Calculated properties

- AlRhO3 in R-3, no. 148: DFT-r2SCAN volume of the conventional unit cell (hexagonal axes, 30 atoms) 288.6 Å³, volume per atom 9.620 Å³
- Sr3Pd3Sn in Cmcm, no. 63: DFT-r2SCAN volume of the conventional unit cell (28 atoms) 738.1 Å³
- TaRuN in P4/nmm: PET-OMat-S (machine-learned potential) volume of the conventional unit cell (Z = 2) 73.08 Å³
- TiV2C2 in R-3m, no. 166: DFT-HSE06 volume of the conventional unit cell (hexagonal axes, 15 atoms) 154.9 Å³
- FrSrSb in P4/nmm, no. 129: r²SCAN+rVV10 volume of the conventional unit cell 287.9 Å³, number of atoms in the cell 6
- LiCuIn2Te4 in I-4, no. 82: DFT-r2SCAN volume of the conventional unit cell (Z = 2) 506.7 Å³
- SrMg5S6 in C2/m, no. 12: PET-OMAD-S (machine-learned potential) volume of the conventional unit cell 453.6 Å³, number of atoms in the cell 24
- LuIn2BiTe4 in P2/m, no. 10: DFT-r2SCAN volume of the conventional unit cell (8 atoms) 270.1 Å³, volume per atom 33.77 Å³
- W2SiC in Imm2, no. 44: PET-MAD-S 1.6 (machine-learned potential) volume of the conventional unit cell (8 atoms) 102.1 Å³, volume per atom 12.76 Å³
- Li2PdAg2 in I4/mmm, no. 139: rev-vdW-DF2 volume of the conventional unit cell (Z = 2) 147.3 Å³
- Hf3Sn in P63/mmc: SevenNet-l3i5 (machine-learned potential) volume of the conventional unit cell 173.9 Å³, number of formula units Z 2, volume per atom 21.74 Å³
- SrPbO3 in Imma, no. 74: HSEsol volume of the conventional unit cell 286.2 Å³, number of atoms in the cell 20